Computed values

r²SCAN+U+rVV10 gives NiLiRb2Cl6 in P-3m1 a ratio of absorption cross-section to particle volume for a small sphere suspended in water at wavelengths of 400 to 700 nm of 4.1 μm²/μm³ and a ratio of absorption cross-section to particle volume for a small sphere suspended in water at wavelengths of 700 to 1350 nm of 9.3 μm²/μm³. r2SCAN predicts that Al2TiSi in I4/mmm has a (ρλ)_max (worst transport axis) of 16.1 ×10⁻¹⁶ Ω m².